Calculated properties

Q: What does r2SCAN+rVV10 give for a film of orthorhombic SrHfO3(010) on cubic VN(100) (remark: an idealized interface; this method failed its lab check)?
A: The frozen-ion A/C of the interface is 0.4 m²/F and the interface contribution to EOT (frozen ions) is 0.2 Å.